Computed values

1. SnVO2 (space group C2/m): r2SCAN+U field gradient Vzz (Sn) 17.9 ×10²¹ V/m², field gradient's asymmetry (Sn) 0.14, field gradient Vzz (V) -7.49 ×10²¹ V/m², field gradient's asymmetry (V) 0.55, quadrupole coupling size (V) 9.42 MHz, highest NQR line (V) 1.96 MHz
2. TiUBiO6 (space group P-31c, trigonal): r2SCAN+U field gradient Vzz (Bi) -4.22 ×10²¹ V/m², field gradient's asymmetry (Bi) 0.00, quadrupole coupling size (Bi) 43.1 MHz, highest NQR line (Bi) 7.18 MHz, field gradient Vzz (Ti) 1.46 ×10²¹ V/m², field gradient's asymmetry (Ti) 0.00
3. LaSrB12 (space group P4/mmm, tetragonal): DFT-r2SCAN field gradient Vzz (Sr) 0.11 ×10²¹ V/m², field gradient's asymmetry (Sr) 0.00, quadrupole coupling size (Sr) 0.803 MHz, highest NQR line (Sr) 0.134 MHz, field gradient Vzz (La) 0.15 ×10²¹ V/m², field gradient's asymmetry (La) 0.00
4. PdSr2Br (space group P21/m, monoclinic): r2SCAN+rVV10 field gradient Vzz (Br) -0.97 ×10²¹ V/m², field gradient's asymmetry (Br) 0.39, quadrupole coupling size (Br) 7.25 MHz, highest NQR line (Br) 3.71 MHz
5. Sc6P2O (space group P21/c): DFT-r2SCAN field gradient Vzz (P) -2.54 ×10²¹ V/m², field gradient's asymmetry (P) 0.27, field gradient Vzz (O) -1.32 ×10²¹ V/m², field gradient's asymmetry (O) 0.85, quadrupole coupling size (O) 0.818 MHz, highest NQR line (O) 0.222 MHz
6. Sc2Rh5CuB2 (space group P4/mbm): DFT-r2SCAN field gradient Vzz (Sc) -2.06 ×10²¹ V/m², field gradient's asymmetry (Sc) 0.90, quadrupole coupling size (Sc) 10.9 MHz, highest NQR line (Sc) 2.14 MHz, field gradient Vzz (Cu) 0.99 ×10²¹ V/m², field gradient's asymmetry (Cu) 0.00
7. Zn2YbP2 (space group P-3m1, trigonal): DFT-r2SCAN field gradient Vzz (Zn) 1.04 ×10²¹ V/m², field gradient's asymmetry (Zn) 0.00, quadrupole coupling size (Zn) 3.07 MHz, highest NQR line (Zn) 0.921 MHz, field gradient Vzz (P) -0.86 ×10²¹ V/m², field gradient's asymmetry (P) 0.00
8. W2Ti4Ge3C3 (space group C2/c, monoclinic): DFT-r2SCAN field gradient Vzz (W) -2.50 ×10²¹ V/m², field gradient's asymmetry (W) 0.91